- γ-FeO(OH) (space group Cmc21): r2SCAN+U+rVV10 rms displacement along one axis at 0 K (Fe) 0.040 Å, rms displacement along one axis at 0 K (O) 0.055 Å, rms displacement along one axis at 0 K (H) 0.123 Å
- CuAlI2Cl2 (space group C2): r2SCAN+rVV10 electrons per atom (filled shells, Cu 3d) 9.9, band centre from the valence band top (filled shells, Cu 3d) -0.65 eV, electrons per atom (filled shells, Al 3p) 1.6, electrons per atom (filled shells, I 5p) 5.3, band centre from the valence band top (filled shells, I 5p) -2.61 eV, electrons per atom (filled shells, Cl 3p) 5.5
- InCr4Se8 (space group F-43m): DFT-r2SCAN density 5.32 g/cm³
- β-Y2Si2O7 (space group C2/m), interstitial N: r2SCAN, against HSE06's band edges defect's donor level, below the conduction-band bottom 4.32 eV, defect's acceptor level, above the valence-band top 3.13 eV, defect's deepest level, from the nearer band edge 3.13 eV
- MgH2P2O6·4H2O (space group P-1): r2SCAN+rVV10 gap slope with pressure 70.3 meV/GPa, calculated gap slope with log volume -2.47 eV, hydrostatic bulk modulus 35.1 GPa
- CaPt4Ga2 (space group P42/mnm), neutral Ga vacancy, Ga-rich: DFT-r2SCAN defect formation energy 2.4 eV
- MgZrWO6 (space group P42nm): DFT-r2SCAN field gradient Vzz (Mg) 0.38 ×10²¹ V/m², field gradient's asymmetry (Mg) 0.33, quadrupole coupling size (Mg) 1.82 MHz, highest NQR line (Mg) 0.535 MHz, field gradient Vzz (Zr) 5.34 ×10²¹ V/m², field gradient's asymmetry (Zr) 0.26
- ZrS2 on WSeS: r2SCAN+rVV10 binding energy 15.5 meV/Å², spacing 3.30 Å, interface dipole 0.0570 eV
- Ni5CuZn3 (space group P-62m): DFT-r2SCAN bulk modulus 175 GPa
- Y6ScS8 (space group Fm-3m): DFT-r2SCAN shear modulus 54.0 GPa, Young's modulus 134 GPa, Poisson ratio 0.24, density 4.19 g/cm³, hydrostatic bulk modulus 87.5 GPa, universal anisotropy index 1.1
- PtAgGa6 (space group P-6m2): DFT-HSE06 calculated band gap 0.0 eV
- NaHgPaCl6 (space group P-31c): r2SCAN+rVV10 energy above hull 90 meV/atom, cohesive energy 3.70 eV/atom, density 3.37 g/cm³, formation energy with spin-orbit coupling -1.853 eV/atom
- Zr3Ir (space group I-42m), (110) slab: DFT-r2SCAN work function 3.5 eV
- zinc-blende ZnSe (space group F-43m), vacancy of Zn next to a vacancy of Zn: DFT-HSE06 (remark: v_Zn–v_Zn(0) can rearrange into a lower defect; the host may rearrange around v_Zn–v_Zn(0); v_Zn–v_Zn can rearrange into a lower defect; shallow levels aren't counted) highest stable charge 0 e
- PbHfGeO5 (space group C2/c): DFT-r2SCAN nearest neighbours (Ge–O) 1.75 Å, nearest neighbours (Hf–O) 2.02 Å, nearest neighbours (Pb–O) 2.32 Å
- Nb0.5W0.5B (space group Cmcm), random alloy: DFT-r2SCAN energy of formation -0.6 eV/atom
- Mg8Pt2In (space group C2/m): DFT-r2SCAN permittivity at 633 nm (ε1) -20, permittivity at 633 nm (ε2) 20
- KTiF2Cl2 (space group P4/mmm): r2SCAN+SOC net moment 0.2 μB/atom
- Ba3CrN3 (space group P63/m), mobile holes (h⁺): HSE06 with spin–orbit coupling Seebeck coefficient at 600 K (doping 1e+18 per cm³) -16 μV/K, Seebeck coefficient at 600 K (doping 1e+19 per cm³) -15 μV/K, Seebeck coefficient at 600 K (doping 1e+20 per cm³) -14 μV/K, Seebeck coefficient at 600 K (doping 1e+21 per cm³) -18 μV/K
- TiW8 (space group I4/mmm), (110) slab, film thickness 20.1 Å: DFT-r2SCAN density of states within about 0.2 eV of the Fermi level 0.440 states/eV per atom
- CsBa2Ni2H11 (space group I4/mmm): DFT-r2SCAN energy of formation -0.4 eV/atom
- acetamide (C2H5NO) (space group R3c): r2SCAN+rVV10 hole mass (in the ab plane) 7.3 m_e, hole mass (along c) 7.4 m_e
- Rb3AuTe2 (space group R-3c): r2SCAN+rVV10 mean Bader basin volume (Rb) 32.6 Å³, mean Bader basin volume (Au) 42.5 Å³, mean Bader basin volume (Te) 58.2 Å³
- 2H-BaNiO3, electrons as charge carriers: r2SCAN+U with spin–orbit coupling Seebeck coefficient at 300 K (doping 1e+18 per cm³) -730 μV/K, Seebeck coefficient at 300 K (doping 1e+19 per cm³) -532 μV/K, Seebeck coefficient at 300 K (doping 1e+20 per cm³) -337 μV/K, Seebeck coefficient at 300 K (doping 1e+21 per cm³) -157 μV/K
- CuSnSb (space group P3m1): SevenNet-l3i5 (machine-learned potential) (remark: doubtful: it relaxed to a cell whose proportions differ from the given one's by over 8%) energy of formation 0.1 eV/atom
- Mg3Hf5 (space group Pmm2): DFT-r2SCAN reflectance (450 nm) 57 %, reflectance (550 nm) 59 %, reflectance (633 nm) 61 %, reflectance (650 nm) 62 %
- yttrium scandate/Na0.5K0.5NbO3 (substrate: SrTiO3(001)): a dielectric-dependent hybrid with spin–orbit coupling hole barrier from the first layer into the second -0.044 eV, calculated first layer's gap 6.835 eV, calculated second layer's gap 3.110 eV
- lead telluride (100)/strontium molybdate (112) interface: r2SCAN+rVV10 with HSE06 band edges valence offset (film less substrate) 3.53 eV, conduction offset (film less substrate) -1.26 eV
- BaPdP (space group P21/c): r2SCAN+rVV10 electron density of states mass 2.8 m_e, effective density of conduction states at 300 K 1.2e+20 per cm³, distance to the next conduction band 0.00 eV, hole mass 0.23 m_e, hole density of states mass 0.91 m_e, effective density of valence states at 300 K 2.2e+19 per cm³
- PtCr2O8 (space group C2/m): r2SCAN with spin–orbit coupling (remark: The undoped crystal's own electrons and holes change the coefficient by 10 μV/K or more up to 10¹⁹ per cm³ at 900 K, and the second set's often at heavier doping and lower temperature too. Those values, of which some even have their sign reversed, hang on the gap, and on giving electrons and holes the same relaxation time. r2SCAN usually makes a gap too narrow. HSE06 gives these bands a gap of 2.12 eV) undoped Seebeck coefficient (best conducting, 600 K) -108 μV/K, undoped Seebeck coefficient (best conducting, 900 K) -94 μV/K, undoped Seebeck coefficient (second, 600 K) -956 μV/K, undoped Seebeck coefficient (second, 900 K) -673 μV/K, undoped Seebeck coefficient (third, 600 K) 165 μV/K, undoped Seebeck coefficient (third, 900 K) 143 μV/K
- Sn3Ge (space group Pmn21): DFT-r2SCAN net moment 0.0 μB/atom
- Li2Mg5Ti3O5N3F2 (space group P4mm): r2SCAN+rVV10 energy of formation -2.7 eV/atom